With the study of adsorption in HSE06 (starting from r2SCAN+rVV10's structures), we obtain for a (100)-oriented surface of Mg5Te4S (space group I-4m2) a HSE06 ΔE_ads(H) of 1.78 eV.